Calculations on AlInSSe2 in Cc with r2SCAN+D3(BJ) yield an average electron effective mass of 0.24 mₑ.
Calculations on Ca3Zr2SnN6 in C2/m with r2SCAN meta-GGA yield an average electron effective mass of 0.46 mₑ.
Calculations on LiCdSb in F-43m with r2SCAN+rVV10 yield an average electron effective mass of 0.08 mₑ.
With DFT (PBEsol), we obtain for MgZrIrAl in F-43m an average electron effective mass of 1.21 mₑ.
Calculations on Ca4PoTe3 in Pm-3m with r2SCAN meta-GGA yield an average electron effective mass of 0.36 mₑ.
Calculations on K3Mn(AsO4)2 in C2/m with r2SCAN+U yield an average electron effective mass of 3.20 mₑ.
With r2SCAN+U, we obtain for Ba2V(BO3)2 in C2/m an average electron effective mass of 1.30 mₑ.
With r2SCAN+rVV10, we obtain for C22H22MnN8O6S2 in P-1 an average electron effective mass of 12.00 mₑ.
Calculations on Ca3TaN3 in Cmcm with DFT (PBEsol) yield an average electron effective mass of 0.69 mₑ.
Calculations on Ca2MgWN4 in Pmn2_1 with r2SCAN meta-GGA yield an average electron effective mass of 1.60 mₑ.
Calculations on Ca3MgPa2N6 in C2/m with r2SCAN meta-GGA yield an average electron effective mass of 0.89 mₑ.
With HISS, we obtain for In2GeS in I-42d an average electron effective mass of 0.07 mₑ.
Calculations on Rb2SeF6 in P-3m1 with r2SCAN meta-GGA yield an average electron effective mass of 2.00 mₑ.
Calculations on C6H8BrN in Pnma with r2SCAN+rVV10 yield an average electron effective mass of 8.00 mₑ.
With r2SCAN meta-GGA, we obtain for KLi2Bi3S6 in C2/m an average electron effective mass of 0.33 mₑ.
Calculations on K2NaAs in P6_3/mmc with r2SCAN+rVV10 yield an average electron effective mass of 0.16 mₑ.
With r2SCAN meta-GGA, we obtain for Ag2PdF5 in Immm an average electron effective mass of 5.60 mₑ.
With r2SCAN+U, we obtain for MnF4 in I4_1/a an average electron effective mass of 12.00 mₑ.
With r2SCAN+rVV10, we obtain for BaCdIn2Cl6 in R-3 an average electron effective mass of 0.78 mₑ.
With r2SCAN meta-GGA, we obtain for RbNa6SbO6 in R-3m an average electron effective mass of 0.36 mₑ.
With r2SCAN meta-GGA, we obtain for AcUN3 in Pm-3m an average electron effective mass of 4.80 mₑ.
With r2SCAN meta-GGA, we obtain for FeP4 in C222_1 an average electron effective mass of 0.70 mₑ.
With r2SCAN+rVV10, we obtain for InAlSe2 in Cm an average electron effective mass of 0.25 mₑ.
Calculations on Bi2WO6 in Aea2 (-4.5% biaxial strain in the (001) plane, other dimensions held) with GAM (remark: doubtful) yield an average electron effective mass of 1.92 mₑ.